Computed values

1. As1 Bi1 Ca2 K2 (#99): LDA bulk modulus K 22 GPa
2. AlxGa1−xAs (x = 0.375)/GaAs heterostructure on a (001) GaAs substrate: HSE06+SOC CBM of GaAs relative to Al0.375Ga0.625As -0.292 eV, VBM of Al0.375Ga0.625As relative to GaAs -0.216 eV, computed energy gap of Al0.375Ga0.625As 1.812 eV, computed energy gap of GaAs 1.304 eV
3. As1 Cd1 La1 Se1 (#156): DD-r2SCANH with spin-orbit coupling computed energy band gap 2.2 eV
4. tetragonal strontium molybdate, Mo_i: HSE06 double donor level (+2/+1) above E_v 2.99 eV, double donor level (+2/+1) below E_c 2.26 eV, donor level (+1/0) above E_v 3.97 eV, donor level (+1/0) below E_c 1.27 eV
5. Co3 Ga2 (#139), double counting: fixed, bands: pbesol, kelvin: 600: PBEsol+DMFT at 600 K with a fixed double counting percentage of magnetic-ion-derived states at the poorer edge of the DMFT gap E_g, reported as 0 if E_g is zero or set by a wide band 0.00 %
6. Al4 In3 Sr11 (#225): r2SCAN (remark: metallic, and in good metals electrons carry most of the heat) K/μ 1.62, longitudinal speed of sound 3.69 km/s, transverse elastic wave velocity v_t 2.15 km/s, average elastic wave velocity v_m 2.38 km/s, θ_D 212 K, minimum lattice thermal conductivity 0.40 W m⁻¹ K⁻¹
7. Ag3PS4 (Pmn21): r2SCAN, of the electrons alone, at long wavelengths refractive index 2.535, birefringence 0.055
8. MoN–c-BN (110) interface: r2SCAN with HSE06 band edges (remark: this method failed its lab check) Schottky barrier Φ_n 4.54 eV, Schottky barrier Φ_p 1.25 eV
9. Ba2 Bi1 Ga3 In4 (#115): r2SCAN volume per atom 29 Å³ per atom
10. Y2Pt4AgAl3 (P-4m2): r2SCAN density of states at the Fermi level 0.45 per eV per atom
11. YScO3 (Ibca), interstitial Sc: r2SCAN with HSE06 band edges zero-phonon line energy E_ZPL for capture of a hole by the defect with charge +2 4.01 eV, relaxation energy for hole capture in charge state +2 0.79 eV, mean phonon energy E_ph for capture of a hole by the +2 charge state 66 meV, lower bound on the electron–phonon coupling strength (Huang–Rhys S) for hole capture at defect charge +2 12.0, classical activation energy for non-radiative capture of a hole by the defect with charge +2 3.30 eV, photoluminescence peak energy for radiative recombination of a valence-band hole with the defect in charge state +2 3.22 eV
12. Pd8 Sb1 Te2 (#12): r2SCAN imaginary dielectric function ε_2 (interband only) at 3 eV 12, imaginary dielectric function ε_2 (interband only) at 5 eV 5.7